## RbNaScMoO4 (No. 160), temperature: 300, mass of: Sc, mass: 96.0
Boltzmann equation in PET-OMat, on a structure that the potential relaxed and DFT didn't, with Sc's mass set to 96 results
off-diagonal share of the phonon thermal conductivity at 300 K (BTE, machine-learned force field, mass of one atomic species changed): 3.86 %
4ph share of the total scattering rate of heat-carrying phonons at 300 K (phonon BTE with an ML potential, mass substitution on one element): 10.6 %
κ-weighted median phonon MFP at 300 K with mass substitution on one element (Boltzmann transport, ML force field): 14.0 nm
lattice thermal conductivity along the a axis at 300 K from the Boltzmann transport equation using a machine learning interatomic potential, with the mass of one element altered: 8.70 W m-1 K-1
lattice thermal conductivity along the b axis at 300 K from the Boltzmann transport equation using a machine-learning potential with the atomic mass of one element changed: 8.70 W m-1 K-1
c-axis lattice thermal conductivity κl at T = 300 K from Boltzmann transport with a machine-learning force field (MLFF) and a modified mass for one atomic species: 2.62 W m-1 K-1